Simulation summary

Task: estimate the HSE06 result for pyrite-type CdSe2 (space group Pa-3).
Answer: high-frequency dielectric constant 8.04, index of refraction 2.84, linear birefringence 0.000, R (below Eg) 0.229 and electronic part of the polarisability (αel) 12.2 Å³ per formula unit